DFT results

r²SCAN run on Sc2Fe (space group I4/mmm) finished: Curie-Weiss temperature θ_CW = -0.71 K
r2SCAN+U run on BaCr(AsO4)2 (space group C2/m) finished: Curie-Weiss temperature θ_CW = -9.9 K
r2SCAN+U run on CuNi2(PO4)2 (space group P-1) finished: Curie-Weiss temperature θ_CW = -35 K
r²SCAN run on RbMgFe2Cl8 (space group C2/m) finished: Curie-Weiss temperature θ_CW = 14 K
r2SCAN+U+rVV10 run on RbWBr6 (space group C2/c) finished: Curie-Weiss temperature θ_CW = 1.1 K
r2SCAN+U run on Rb2KMoF6 (space group Fm-3m) finished: Curie-Weiss temperature θ_CW = -1.0 K
r²SCAN run on Sr2ZnCoO2S2 (space group P3m1) finished: Curie-Weiss temperature θ_CW = -108 K
r²SCAN run on ScZrCo2Al (space group Imm2) finished: Curie-Weiss temperature θ_CW = 196 K
r²SCAN run on CsHgPd2F8 (space group P-1) finished: Curie-Weiss temperature θ_CW = 258 K
r2SCAN+U run on MgCoMn3O8 (space group R-3m) finished: Curie-Weiss temperature θ_CW = 76 K
r²SCAN run on Ti4CuZn3 (space group P4/mmm) finished: Curie-Weiss temperature θ_CW = 280 K
r2SCAN+U run on CrPO4 (space group Pnma) (remark: Some of its fitted couplings may be false, so none of these values can be relied on) finished: Curie-Weiss temperature θ_CW = 6.3 K